Fe4NiZnO8 (R3m), calculated at 300 K by r2SCAN+U -> frequency below which heat is carried (50%) 65 cm-1, frequency below which heat is carried (90%) 135 cm-1
neodymium oxytelluride (I4/mmm), calculated at 600 K by r²SCAN -> frequency below which heat is carried (50%) 76 cm-1, frequency below which heat is carried (90%) 396 cm-1
La3ScO6 (Cmc21), at 600 K by r²SCAN -> frequency below which heat is carried (50%) 48 cm-1, frequency below which heat is carried (90%) 206 cm-1
hafnium disulfide (R-3m), calculated at 600 K by r2SCAN+rVV10 -> frequency below which heat is carried (50%) 60 cm-1, frequency below which heat is carried (90%) 124 cm-1
IrZnAgF6 (P-31c), calculated at 300 K by r²SCAN -> frequency below which heat is carried (50%) 38 cm-1, frequency below which heat is carried (90%) 134 cm-1
Cd3BeS4 (I-42m), at 300 K by r²SCAN -> frequency below which heat is carried (50%) 36 cm-1, frequency below which heat is carried (90%) 79 cm-1
KSn4P3O12 (R3c), calculated at 300 K by r²SCAN -> frequency below which heat is carried (50%) 27 cm-1
SnEuSbO6 (P312), calculated at 300 K by r²SCAN -> frequency below which heat is carried (50%) 70 cm-1, frequency below which heat is carried (90%) 204 cm-1